Computed values

1. WSi2(101) (I4/mmm)/CuAlSe2(101) (I-42d) interface: r2SCAN+rVV10 minimum interfacial distance 2.27 Å, interfacial dipole 0.49 eV
2. FeNiAl2 (P4/mmm), (101) surface: r2SCAN meta-GGA work function Φ 4.64 eV
3. Cd4Te2SeS (I-42m): r2SCAN+rVV10 bulk modulus 50 GPa
4. Sc5GeTe5 (C2/m): r2SCAN+rVV10 bulk modulus 60 GPa
5. Rb2Pu2ZrSe6 (C2/m): r2SCAN+rVV10 shifted to the HSE06 gap calculated onset–gap separation (E_onset − E_gap) 0.88 eV, direct optical absorption onset E_onset at 10 μm⁻¹ 2.57 eV, direct absorption coefficient at 589 nm 0.030 per μm, theoretical maximum power conversion efficiency of a 0.5 μm thick solar cell from direct absorption 9.7 %
6. MgNH (P6/m), missing N atom (v(N)), 6j, frac. coords. 0.14 0.63 0: HSE06 hybrid DFT (remark: further charges may be stable) (+1/0) defect level above the top of the valence band 3.39 eV, (+1/0) defect level below the bottom of the conduction band 0.12 eV
7. P21/c Ba3As14(010) on P42/mnm SnO2(110): r2SCAN+rVV10 work of separation per unit area 1.17 J/m², minimum interfacial distance 2.46 Å, interfacial dipole -1.35 eV
8. YMoO3 (Pnma): r2SCAN+U+rVV10, without spin-orbit coupling, at 300 K electron density-of-states effective mass 1.13 m0, hole density-of-states effective mass 4.88 m0
9. GeTe (Pmmn): r2SCAN+rVV10 valence-band separation E_v1 − E_v2 0.65 eV
10. Ti6VMn6Fe2Ga2Si (C2/m), double counting: fixed, bands: pbesol, kelvin: 600: PBEsol+DMFT at 600 K with a fixed double counting, paramagnetic DMFT gap in the paramagnetic phase 0.0 eV, correlation-induced mass enhancement calculated with DMFT 1.80, DMFT electronic specific heat coefficient per formula unit 97.8 mJ/(mol K²), largest long-lived local moment along one axis in paramagnetic DMFT 0.91 μB, max. local √⟨m_z²⟩ (DMFT) 2.25 μB
11. Tl2CeOs3O12 (R-3m): HSE06 hybrid DFT magnitude of the largest Os magnetic moment within atomic spheres 0.95 μB, magnitude of the largest O magnetic moment within atomic spheres 0.16 μB
12. SrGe5 (Imma): r2SCAN meta-GGA g(E_F) 0.24 per eV per atom
13. CuSiAsS (R3m), (11-20) surface, 9.4 Å film: GGA-PBEsol E_vac − E_CBM 4.90 eV
14. Rb2PuCl5 (Pnma): r2SCAN+rVV10 C11 30.5 GPa, C12 16.6 GPa, C13 12.0 GPa, C22 48.0 GPa, C23 20.4 GPa, C33 33.0 GPa
15. Ag2HgSI2 (Cmc21), p-type carriers: r2SCAN + spin-orbit coupling 600 K Seebeck coefficient when doped to 1e+18 carriers per cubic centimeter 674 uV/K, 600 K Seebeck coefficient when doped to 1e+19 carriers per cubic centimeter 476 uV/K, 600 K Seebeck coefficient when doped to 1e+20 carriers per cubic centimeter 283 uV/K, 600 K Seebeck coefficient when doped to 1e+21 carriers per cubic centimeter 120 uV/K
16. NbAu2(11-20) (P6/mmm)/PbTiO3(100) (P4mm) interface: r2SCAN+rVV10 (remark: this method failed a lab check: work of separation) work of separation per unit area 1.75 J/m²